First-principles data

Within MACE-MPA-0 (machine-learned potential), hexagonal CaPtGe (P6_3/mmc) is found to have a unit-cell volume (6 atoms) of 128.0 Å³.

Within DFT-r2SCAN, NaPF6 (Fm-3m) is found to have a unit cell volume (Z = 4) of 467.2 Å³.

Within PET-OMat-S (machine-learned potential), V2Co3Ni (C2) is found to have a unit-cell volume of 136.7 Å³, a number of atoms in the cell of 12 and a volume per atom of 11.40 Å³.

Within DFT-r2SCAN, orthorhombic Na3LiSe4 (Amm2) is found to have a unit cell volume of 450.9 Å³, a number of formula units Z of 2 and a volume per atom of 28.18 Å³.

PtNi6CuAl8 (Pmmm) was studied in DFT (LDA), where its cell volume equals 190.6 Å³, its number of formula units Z equals 1 and its volume per atom equals 11.91 Å³.

monoclinic V8NH2 (C2/m) was studied in DFT-r2SCAN, where its conventional cell volume equals 233.0 Å³, its number of atoms in the cell equals 22 and its volume per atom equals 10.59 Å³.

Within AM05, Mg4In3Ge (P4/mmm) is found to have a cell volume V of 174.5 Å³ and a number of atoms in the cell of 8.

TiSn (I4/mmm) was studied in PET-MAD-S 1.6 (machine-learned potential), where its volume of the conventional unit cell equals 174.0 Å³ and its number of atoms in the cell equals 8.

Within DFT-PBEsol, Cd2SO (P4/mmm) is found to have a cell volume (Z = 1) of 65.65 Å³.

Within PBEsol+U, ScWO4 (Cmmm) is found to have a volume of the unit cell of 138.8 Å³ and a number of atoms in the cell of 12.

tetragonal CdZn19Sn20N40 (P-4) was studied in DFT-HSE06, where its unit-cell volume equals 1085 Å³ and its number of formula units Z equals 1.

Within DFT-r2SCAN, tetragonal Cs3KV4N8 (P-4m2) is found to have a unit cell volume of 285.8 Å³ and a number of formula units Z of 1.

monoclinic HfTi3Si2Ge2 (Pm) was studied in DFT-r2SCAN, where its unit cell volume equals 127.4 Å³ and its number of formula units Z equals 1.

orthorhombic TiGe (Cmcm) was studied in DFT-PBEsol, where its volume of the unit cell equals 125.0 Å³ and its number of atoms in the cell equals 8.

Ce2SBr2 (R-3m) was studied in r²SCAN+rVV10, where its volume of the unit cell (hexagonal axes) equals 438.9 Å³ and its number of atoms in the cell equals 15.

FeB-type TiSi was studied in PET-OMat-S (machine-learned potential), where its cell volume (Z = 4) equals 119.6 Å³.

Within PET-OMat-S+D3(BJ) (machine-learned potential), trigonal Ga4TeSe2S (P3m1) is found to have a cell volume V of 200.7 Å³, a number of formula units Z of 1 and a volume per atom of 25.09 Å³.

Within PET-OMat-S (machine-learned potential), monoclinic MnV2Te4 (Cm) (remark: doubtful: it relaxed to a cell whose proportions differ from the given one's by over 8%) is found to have a volume of the conventional unit cell of 345.9 Å³, a number of formula units Z of 2 and a volume per atom of 24.71 Å³.

Within PBE+D3(BJ), monoclinic ZrI4 (P2/c) (remark: doubtful) is found to have a unit cell volume of 398.0 Å³ and a number of formula units Z of 2.

rhombohedral K3Cu3As2 (R-3m) was studied in r²SCAN+rVV10, where its volume of the conventional unit cell (hexagonal axes) equals 571.7 Å³ and its number of formula units Z equals 3.

Within DFT-r2SCAN, tetragonal Ni2MnAl (P4/mmm) is found to have a cell volume V (4 atoms) of 48.04 Å³.

wurtzite InSb was studied in MACE-MPA-0 (machine-learned potential), where its unit cell volume (4 atoms) equals 144.4 Å³.

orthorhombic HgBr2 (Cmc2_1) was studied in r²SCAN+D3(BJ), where its volume of the unit cell (12 atoms) equals 386.8 Å³.

orthorhombic LaPtPdAu (Pmmm) was studied in DFT (LDA), where its unit-cell volume (Z = 1) equals 73.82 Å³.

orthorhombic KGe5As5P2 (Pmc2_1) was studied in r²SCAN+rVV10, where its cell volume V (Z = 2) equals 724.6 Å³.

Within PET-MAD-S 1.6 (machine-learned potential), monoclinic W2Mo2BP (P2_1) is found to have a cell volume (12 atoms) of 168.4 Å³ and a volume per atom of 14.03 Å³.

TiVInC (P63mc) was studied in WC, where its unit cell volume equals 110.8 Å³ and its number of formula units Z equals 2.

tetragonal CuZn2AlSe4 (I-42m) was studied in DFT-r2SCAN, where its volume of the unit cell equals 354.7 Å³ and its number of atoms in the cell equals 16.

Within PET-OMat-S (machine-learned potential), TaNb2W3Al2 (C2) is found to have a conventional cell volume of 265.5 Å³ and a number of formula units Z of 2.

Within DFT-r2SCAN, orthorhombic ZrCoSi (Pnma) is found to have a unit-cell volume of 175.5 Å³ and a number of atoms in the cell of 12.

Ca2Hf3ZrIr4 (C222) was studied in DFT-PBEsol, where its unit-cell volume (20 atoms) equals 432.5 Å³.

Within DFT-r2SCAN, LaB2N3 (Cm) is found to have a unit cell volume of 136.4 Å³ and a number of atoms in the cell of 12.